{"compound": "amorphous Co–Zr–B (69 at.% Co, 13 at.% Zr and 18 at.% B)", "method": "r²SCAN", "remark": "a learned potential made the glass", "vibrational entropy at 300 K [k_B per atom]": 3.25, "zero-point energy [meV/atom]": 45.5}
{"compound": "RbAg5Se3", "space_group": "P4/nbm", "method": "r²SCAN", "energy above hull [meV/atom]": 7, "cohesive energy [eV/atom]": 2.91, "states at Fermi level [per eV per atom]": 0.06, "unenhanced Sommerfeld coefficient [mJ/(mol K²)]": 1.17, "density [g/cm³]": 6.94}